[r²SCAN] CoSn2: (V_compound − V_elements)/V_elements = -17.8 %, enthalpy of formation = 7.44 kJ/mol, energy relative to the lowest-energy decomposition products = 9.9 kJ/mol
[r²SCAN] monoclinic CaAgGe2 (space group P21/m, no. 11): hull distance = 40 meV/atom, E_coh per atom = 3.56 eV/atom, density of states at the Fermi level = 0.24 per eV per atom, bare Sommerfeld coefficient = 2.24 mJ/(mol K²), ρ_calc = 5.73 g cm⁻³
[r²SCAN] SrSn2 (space group R-3m): hull distance = 0.0 meV/atom, E_coh per atom = 3.37 eV/atom, density of states at the Fermi level = 0.13 per eV per atom, bare Sommerfeld coefficient = 0.96 mJ/(mol K²), ρ_calc = 5.20 g cm⁻³, ΔEf with SOC = -0.602 eV/atom
[r²SCAN] Zr3NiRhAuZn3 (space group P-6): hull distance = 8 meV/atom, E_coh per atom = 4.45 eV/atom, density of states at the Fermi level = 0.54 per eV per atom, bare Sommerfeld coefficient = 11.52 mJ/(mol K²), ρ_calc = 9.11 g cm⁻³, ΔEf with SOC = -0.574 eV/atom
[r²SCAN] alpha-PbO2-type zinc difluoride (ZnF2): phonon entropy at 50 K = 4.5 J/(mol K), phonon entropy at 100 K = 18.9 J/(mol K), phonon entropy at 200 K = 49.2 J/(mol K), phonon entropy at 298 K = 73.5 J/(mol K), phonon entropy at 600 K = 121.8 J/(mol K), phonon entropy at 1000 K = 159.0 J/(mol K); vs observed: ZnF2 (P42/mnm): standard entropy = 73.68 J/(mol K) (298 K)
[r2SCAN+rVV10] cubic SrCa2F (space group Fd-3m, no. 227): hull distance = 85 meV/atom, E_coh per atom = 3.34 eV/atom, density of states at the Fermi level = 0.41 per eV per atom, bare Sommerfeld coefficient = 3.88 mJ/(mol K²), ρ_calc = 2.13 g cm⁻³
[PBEsol+DMFT] hexagonal TaRh3 (space group P63/mmc, no. 194), (0001) surface plane, 4.4 Å thick: Sommerfeld parameter γ = 16.108 mJ/(mol K²)
[r²SCAN] monoclinic La2RhCu2 (space group C2/m, no. 12): hull distance = 53 meV/atom, E_coh per atom = 4.61 eV/atom, density of states at the Fermi level = 0.67 per eV per atom, bare Sommerfeld coefficient = 7.85 mJ/(mol K²), ρ_calc = 7.43 g cm⁻³